DFT results

Within DFT-r2SCAN, Mg₁₄HfNb (Amm2, #38) is found to have a volume of 21.9 Å³ per atom. Within DFT-r2SCAN, MgAu₄ (I4/m, #87) is found to have an elastic constant (C16) of -9.4 GPa. zinc-blende ZnSe (F-43m) (+0.5% uniaxial strain along [110]) was studied in DFT-PBEsol, where its energy relative to the unstrained cell equals 0.117 meV/atom and its uniaxial stress, positive in tension equals 0.393 GPa. ReAlGe (I4mm, #107) was studied in r²SCAN shifted to the HSE06 gap, where its refractive index at 589 nm (across c) equals 4.42 and its refractive index at 589 nm (along c) equals 5.52. Within DFT-r2SCAN, Ni₃Sb₂Te₂ (C2/m, #12) is found to have an absorption of a small sphere in water (400 to 700 nm) of 17 μm²/μm³ and an absorption of a small sphere in water (700 to 1350 nm) of 3.8 μm²/μm³. Within PET-MAD-S 1.6 (machine-learned potential), Ag₂Ga₂STe₃ (C2, #5) is found to have a lowest optical phonon at the zone centre (negative if imaginary) of 27.46 cm⁻¹. Ti₃O₅(SeO₃) (P1, #1) was studied in DFT-r2SCAN, where its elastic constant (C11) equals 108 GPa, its elastic constant (C12) equals 80.4 GPa, its elastic constant (C13) equals 41.9 GPa, its elastic constant (C22) equals 213 GPa, its elastic constant (C23) equals 62.3 GPa and its elastic constant (C33) equals 148 GPa. A (110) slab of Y₂ThFeC₃ (P4/mmm, #123) was studied in DFT-r2SCAN, where its work function equals 3.21 eV. Within DFT-PBEsol, Zr2Co3Si5 (C2/c) is found to have a density of states within about 0.4 eV of the Fermi level of 0.359 states/eV per atom, a spin polarisation near the Fermi level of -1.96 % and a largest spin moment on one atom of 0.276 μB. Mg on the In site (site 2 of 2) in In₃Te₄ (R3̄m, #166) (1 in 12) was studied in r²SCAN+D3(BJ), where its substitution energy equals -0.83 eV. Within DFT-r2SCAN, Sc2Fe5C4 (Fmmm) is found to have a states at the Fermi level of 0.69 per eV per atom. Within r²SCAN+U, Ca₂ZrVO₆ (P2₁/c, #14) is found to have a shear modulus of 94.3 GPa, a Young's modulus of 240 GPa, a Poisson ratio of 0.27, a density of 4.46 g/cm³, a hydrostatic bulk modulus of 176 GPa and a universal anisotropy index of 0.15. Within r²SCAN with HSE06 band edges, a Mg vacancy in chalcopyrite magnesium silicon phosphide (I4̄2d, #122) is found to have a zero phonon line (hole capture at charge -2) of 1.14 eV, a relaxation energy (hole capture at charge -2) of 0.13 eV, an emission peak if radiative (hole capture at charge -2) of 1.01 eV and an emission width at 300 K (hole capture at charge -2) of 0.19 eV. Within DFT-r2SCAN, La₂Cu₂Ag (Cmmm, #65) is found to have a net moment of 0.00 μB per atom. Within DFT-HSE06, Pt₃AuO₆ (Cmmm, #65) is found to have a calculated band gap of 0.00 eV. Within PBEsol+DMFT, CaMgNiGa2 (P4/mmm) (at 6 GPa) is found to have a largest lasting moment of a d shell in the paramagnet of 0.028 μB, a largest instantaneous moment of a d shell of 0.872 μB and a mass enhancement of the quasiparticles of 1.034. LaNiPoO₆ (C2, #5) was studied in r²SCAN+U, where its quadrupole coupling size (Ni) equals 21.7 MHz, its highest NQR line (Ni) equals 10.8 MHz, its field gradient Vzz (Po) equals 12.4 ×10²¹ V/m² and its field gradient's asymmetry (Po) equals 0.30. Within DFT-r2SCAN, TiV3Fe4 (P4/mmm) is found to have a mean Bader charge (Ti) of 1.21 e, a mean Bader charge (V) of 0.80 e and a mean Bader charge (Fe) of -0.91 e. Nb on the Ba site (site 1 of 3) in Ba₅Ta₄O₁₅ (P3̄m1, #164) (1 in 5) was studied in DFT-PBEsol, where its net spin moment of the cell equals 1 μB. Holes in alpha-potassium tetrabromozincate was studied in HSE06 with spin–orbit coupling, where its highest power factor over relaxation time (300 K) equals 9.9 ×10¹⁰ W/(m K² s), its highest power factor over relaxation time (600 K) equals 22 ×10¹⁰ W/(m K² s) and its highest power factor over relaxation time (900 K) equals 27 ×10¹⁰ W/(m K² s). A disordered solid solution of CdSe₁₋ₓSₓ (x = 0.257) (F4̄3m, #216) was studied in r²SCAN+rVV10, where its volume equals 27.5 Å³ per atom. Within DFT-r2SCAN, Zr₂Cr₄Ni₃C₃ (C2/c, #15) is found to have a net moment of 0.00 μB per atom. A (010) slab of MgRhSi₂ (Cmcm, #63) (13.4 Å film) was studied in r²SCAN+D3(BJ)-ATM, where its density of states within about 0.2 eV of the Fermi level equals 0.253 states/eV per atom. Ga₄Sb₃As (I4̄2m, #121) was studied in r²SCAN+rVV10, where its elastic constant (C11) equals 95.0 GPa, its elastic constant (C12) equals 42.2 GPa, its elastic constant (C13) equals 42.3 GPa, its elastic constant (C33) equals 94.8 GPa, its elastic constant (C44) equals 47.4 GPa and its elastic constant (C66) equals 47.5 GPa.